Simulation summary

Crystal & Space group & Method & Result \\
\hline
MgCoB4 & Pbam & DFT (r2SCAN) & unscreened intraband plasma energy 2.13 eV; minimum unscreened ħω_p over polarizations 1.63 eV; lowest plasmon energy ħω_pl 22.73 eV; solar absorptance of an opaque sample 57 %; luminous transmittance T_lum for a 10 nm thin film 29 %; width of the energy range where the principal components of Re ε differ in sign 0.00 eV \\
CrCoRh2 & I4/mmm & DFT (r2SCAN) & unscreened intraband plasma energy 6.16 eV; minimum unscreened ħω_p over polarizations 6.07 eV; lowest plasmon energy ħω_pl 10.00 eV; negative of the ratio of the real to the imaginary part of the permittivity at 633 nm 0.39; solar absorptance of an opaque sample 31 %; luminous transmittance T_lum for a 10 nm thin film 14 % \\
CaW2Al4 & I4/mmm & DFT (r2SCAN) & unscreened intraband plasma energy 4.12 eV; minimum unscreened ħω_p over polarizations 3.60 eV; lowest plasmon energy ħω_pl 17.05 eV; solar absorptance of an opaque sample 48 %; luminous transmittance T_lum for a 10 nm thin film 29 %; width of the energy range where the principal components of Re ε differ in sign 0.00 eV \\
Sc5Pd4Si6 & Immm & DFT (r2SCAN) & unscreened intraband plasma energy 2.24 eV; minimum unscreened ħω_p over polarizations 1.56 eV; lowest plasmon energy ħω_pl 17.09 eV; solar absorptance of an opaque sample 50 %; luminous transmittance T_lum for a 10 nm thin film 22 %; width of the energy range where the principal components of Re ε differ in sign 0.00 eV \\
HfNb2C2 & Immm & DFT (r2SCAN) & unscreened intraband plasma energy 4.15 eV; minimum unscreened ħω_p over polarizations 2.57 eV; lowest plasmon energy ħω_pl 11.79 eV; solar absorptance of an opaque sample 48 %; luminous transmittance T_lum for a 10 nm thin film 28 %; width of the energy range where the principal components of Re ε differ in sign 0.00 eV \\
Ba3Pd4As4 & Pmmm & DFT (r2SCAN) & unscreened intraband plasma energy 3.14 eV; minimum unscreened ħω_p over polarizations 2.67 eV; lowest plasmon energy ħω_pl 12.09 eV; solar absorptance of an opaque sample 58 %; luminous transmittance T_lum for a 10 nm thin film 45 %; width of the energy range where the principal components of Re ε differ in sign 0.00 eV \\
Eu3Pd2 & R-3 & DFT (r2SCAN) & unscreened intraband plasma energy 1.91 eV; minimum unscreened ħω_p over polarizations 1.79 eV; lowest plasmon energy ħω_pl 10.20 eV; negative of the ratio of the real to the imaginary part of the permittivity at 633 nm 0.17; solar absorptance of an opaque sample 47 %; luminous transmittance T_lum for a 10 nm thin film 34 % \\
Ag4Zn7Ga & P-3m1 & DFT (r2SCAN) & unscreened intraband plasma energy 7.81 eV; minimum unscreened ħω_p over polarizations 7.60 eV; lowest plasmon energy ħω_pl 10.23 eV; negative of the ratio of the real to the imaginary part of the permittivity at 633 nm 1.6; solar absorptance of an opaque sample 15 %; luminous transmittance T_lum for a 10 nm thin film 19 % \\
Ba2Au6Ge & P-3m1 & DFT (r2SCAN) & unscreened intraband plasma energy 4.29 eV; minimum unscreened ħω_p over polarizations 3.81 eV; lowest plasmon energy ħω_pl 10.50 eV; negative of the ratio of the real to the imaginary part of the permittivity at 633 nm 0.31; solar absorptance of an opaque sample 39 %; luminous transmittance T_lum for a 10 nm thin film 29 % \\
Zr2Pd2In & P4/mbm & DFT (r2SCAN) & unscreened intraband plasma energy 3.65 eV; minimum unscreened ħω_p over polarizations 2.53 eV; lowest plasmon energy ħω_pl 13.47 eV; solar absorptance of an opaque sample 43 %; luminous transmittance T_lum for a 10 nm thin film 19 %; width of the energy range where the principal components of Re ε differ in sign 0.00 eV \\
Nb5Sn & Cmmm & DFT (r2SCAN) & unscreened intraband plasma energy 3.85 eV; minimum unscreened ħω_p over polarizations 3.33 eV; lowest plasmon energy ħω_pl 20.21 eV; negative of the ratio of the real to the imaginary part of the permittivity at 633 nm 0.14; solar absorptance of an opaque sample 38 %; luminous transmittance T_lum for a 10 nm thin film 21 % \\
SrAg4In8 & I4/mmm & DFT (r2SCAN) & unscreened intraband plasma energy 5.26 eV; lowest plasmon energy ħω_pl 10.80 eV; negative of the ratio of the real to the imaginary part of the permittivity at 633 nm 0.95; solar absorptance of an opaque sample 22 %; luminous transmittance T_lum for a 10 nm thin film 16 %; width of the energy range where the principal components of Re ε differ in sign 0.00 eV \\
La2RhAg & R3m & DFT (r2SCAN) & unscreened intraband plasma energy 2.56 eV; minimum unscreened ħω_p over polarizations 2.34 eV; lowest plasmon energy ħω_pl 10.57 eV; solar absorptance of an opaque sample 46 %; luminous transmittance T_lum for a 10 nm thin film 28 %; width of the energy range where the principal components of Re ε differ in sign 0.00 eV \\
Mg2Pt3Ga & R-3m & DFT (r2SCAN) & unscreened intraband plasma energy 4.20 eV; minimum unscreened ħω_p over polarizations 3.44 eV; lowest plasmon energy ħω_pl 14.35 eV; negative of the ratio of the real to the imaginary part of the permittivity at 633 nm 0.21; solar absorptance of an opaque sample 39 %; luminous transmittance T_lum for a 10 nm thin film 22 % \\
Ni4PdSe8 & C2/m & DFT (r2SCAN) & unscreened intraband plasma energy 2.97 eV; minimum unscreened ħω_p over polarizations 2.72 eV; lowest plasmon energy ħω_pl 20.21 eV; negative of the ratio of the real to the imaginary part of the permittivity at 633 nm 0.45; solar absorptance of an opaque sample 40 %; luminous transmittance T_lum for a 10 nm thin film 30 % \\
SnSbTeSe2 & P2_1/m & r²SCAN+rVV10 & unscreened intraband plasma energy 2.27 eV; minimum unscreened ħω_p over polarizations 1.52 eV; lowest plasmon energy ħω_pl 16.20 eV; solar absorptance of an opaque sample 57 %; luminous transmittance T_lum for a 10 nm thin film 26 %; width of the energy range where the principal components of Re ε differ in sign 0.05 eV \\